Simulation summary

Task: estimate the DFT (PBEsol) result for CaC2-type LaC2.
Answer: lowest optical phonon at the zone centre (negative if imaginary) 289.0 cm⁻¹, mean linear thermal expansion coefficient at 300 K 9.735 10⁻⁶/K, thermal expansion coefficient across the c axis at 300 K 13.41 10⁻⁶/K, thermal expansion coefficient along the c axis at 300 K 2.390 10⁻⁶/K, mean Grüneisen parameter at 300 K 1.439 and heat capacity at constant pressure at 300 K 60.24 J/(mol K)